First-principles data

We ran r2SCAN meta-GGA on Mg₂Co₂Ga [P4/mbm] and found that its conventional cell volume is 151.1 Å³, its number of atoms in the cell is 10 and its volume per atom is 15.11 Å³. We ran GGA-PBEsol on Au₃Al [P4/mmm] and found that its cell volume is 65.96 Å³, its number of atoms in the cell is 4 and its volume per atom is 16.49 Å³. When Al₂O₃ [R3m] is calculated with PET-MAD-S 1.6 (machine-learned potential), the volume of the unit cell (hexagonal axes) is 135.9 Å³, the number of formula units Z is 3 and the volume per atom is 9.060 Å³. We ran PET-OMAD-S (machine-learned potential) on CaZrF₆ [R-3] and found that its volume of the conventional unit cell (hexagonal axes) is 461.3 Å³ and its number of formula units Z is 3. We ran GGA-PBEsol on SrHfO3 [Pnma] and found that its unit-cell volume is 268.3 Å³ and its number of formula units Z is 4. We ran r2SCAN meta-GGA on TaAl [R-3m] and found that its volume of the conventional unit cell (hexagonal axes) is 102.9 Å³ and its number of formula units Z is 3. When LuCoAl [R-3m] is calculated with r2SCAN meta-GGA, the volume of the unit cell (hexagonal axes, Z = 18) is 907.2 Å³. We ran r2SCAN+rVV10 on Sn3P4 [R-3m] and found that its volume of the conventional unit cell (hexagonal axes) is 502.1 Å³ and its number of atoms in the cell is 21.